First-principles data

compound	symmetry	theory	T<sub>N</sub> [K]	T<sub>MF</sub> [K]	Curie–Weiss temperature [K]	spin-wave bandwidth [meV]	maximum spin wave speed c<sub>max</sub> [km s⁻¹]	lowest spin-wave speed c<sub>min</sub> [km s⁻¹]
CuAl<sub>2</sub>Cr<sub>3</sub>Se<sub>8</sub>	R3m	DFT (r2SCAN)	83	185	135	52	4.0	3.0